First-principles data

At the r2SCAN+rVV10 level, MgZrBi2 (P4/mmm) shows an energy above hull of 132 meV/atom, a cohesive energy of 3.49 eV/atom, a states at Fermi level of 0.50 per eV per atom, an unenhanced Sommerfeld coefficient of 4.68 mJ/(mol K²), a density of 8.93 g/cm³ and a formation energy with spin-orbit coupling of -0.233 eV/atom.

According to r2SCAN, Mg5Rh2 (P63/mmc) has an energy above hull of 8 meV/atom, a cohesive energy of 3.15 eV/atom, a states at Fermi level of 0.34 per eV per atom, an unenhanced Sommerfeld coefficient of 5.67 mJ/(mol K²) and a density of 4.29 g/cm³.

According to r2SCAN, LaTiPt$_2$Zn (I$\bar{4}$m2) has an energy above hull of 52 meV/atom, a cohesive energy of 5.22 eV/atom, a states at Fermi level of 0.93 per eV per atom, an unenhanced Sommerfeld coefficient of 10.95 mJ/(mol K²), a density of 10.76 g/cm³ and a formation energy with spin-orbit coupling of -0.926 eV/atom.

At the r2SCAN level, ScMg$_{14}$In (P4/mmm) shows an energy above hull of 75 meV/atom, a cohesive energy of 1.90 eV/atom, a states at Fermi level of 0.57 per eV per atom, an unenhanced Sommerfeld coefficient of 21.4 mJ/(mol K²) and a density of 2.27 g/cm³.

At the r2SCAN level, CaMg2Pt2 (I4/mmm) shows an energy above hull of 43 meV/atom, a cohesive energy of 4.22 eV/atom, a states at Fermi level of 0.34 per eV per atom, an unenhanced Sommerfeld coefficient of 4.00 mJ/(mol K²), a density of 7.77 g/cm³ and a formation energy with spin-orbit coupling of -0.806 eV/atom.

According to r2SCAN, RbHg$_3$F$_9$ (P6/mmm) has an energy above hull of 62 meV/atom, a cohesive energy of 2.37 eV/atom, a states at Fermi level of 0.31 per eV per atom, an unenhanced Sommerfeld coefficient of 9.4 mJ/(mol K²), a density of 5.74 g/cm³ and a formation energy with spin-orbit coupling of -1.598 eV/atom.

At the r2SCAN level, CaZrRh$_4$ (F$\bar{4}$3m) shows an energy above hull of 91 meV/atom, a cohesive energy of 5.47 eV/atom, a states at Fermi level of 0.52 per eV per atom, an unenhanced Sommerfeld coefficient of 7.38 mJ/(mol K²) and a density of 8.94 g/cm³.

According to r2SCAN, HfRuPtGa (I$\bar{4}$m2) has an energy above hull of 41 meV/atom, a cohesive energy of 6.12 eV/atom, a states at Fermi level of 0.22 per eV per atom, an unenhanced Sommerfeld coefficient of 2.12 mJ/(mol K²), a density of 14.42 g/cm³ and a formation energy with spin-orbit coupling of -0.821 eV/atom.